Ag1 Cu3 Ge2 S6 in P1 by BEEF-vdW (remark: doubtful: it includes the strain energy of another functional's geometry) => energy of mixing from Cu2GeS3 and Ag2GeS3 in the Cc structure 9.798 meV/atom